We ran r2SCAN+rVV10 with HSE06 band edges on a C dopant on an O site in alphaII-O5PV (2c position, (x, y, z) = (0.25, 0.25, 0.75), growth chemical potentials minimizing the defect's E_form) and found that its formation energy with Fermi level at valence band top (charge 0) is 7.08 eV and its formation energy with Fermi level at valence band top (charge -1) is 9.52 eV.
When RbIrF5 (space group C2/c) is calculated with r²SCAN, the net moment is 0.00 μB/atom.
We ran r2SCAN+rVV10 on Tl5InCl6 (space group C2/m) and found that its nearest neighbours (In–Cl) is 3.16 Å and its nearest neighbours (Tl–Cl) is 3.18 Å.
When Na2InGaS4 (sodium indium gallium sulfide) (space group I-4) is calculated with r²SCAN, the lowest optical phonon at the zone centre (negative if imaginary) is 89.84 cm⁻¹.
When K2AuBr2Cl2 (space group Fmmm) is calculated with r2SCAN+rVV10, the electron density of states mass is 3.4 m_e, the effective density of conduction states at 300 K is 1.6e+20 per cm³, the distance to the next conduction band of its spin is 1.96 eV, the hole mass is 1.8 m_e, the hole density of states mass is 6.6 m_e and the effective density of valence states at 300 K is 4.2e+20 per cm³.
When 4H-CGe is calculated with LDA, the volume is 11.7 Å³/atom.
We ran r2SCAN+U on AgNiF3 (silver nickel fluoride) (space group Pnma) and found that its energy above hull is 0.0 meV/atom and its density is 6.11 g/cm³.
When HoZn2 intermetallic (space group Imma) is calculated with r²SCAN, the states at the Fermi level per eV per atom of its element (Ho 5d) is 1.00 and the states at the Fermi level per eV per atom of its element (Zn 3d) is 0.012.
When ScNi6Sn6 intermetallic (space group P6/mmm) is calculated with r²SCAN, the states at Fermi level with spin-orbit coupling is 0.42 per eV per atom.
We ran r2SCAN+U+rVV10 on Sr2CuO2Br2 (space group I4/mmm) (remark: in its own antiferromagnetic order) and found that its net moment is 0.00 μB/atom.
We ran r2SCAN+U on CaV3O7 (space group Pnma) (remark: the magnetic order is undecided) and found that its largest atomic moment is 0.71 μB, its magnetisation is 0.00 T and its lead of parallel spins over the best other order is -0.7 meV per magnetic atom.
When TiNi5 intermetallic (space group Cmmm) (-1.5% (001) biaxial strain) is calculated with HSE06, the volume is 10.9 Å³/atom.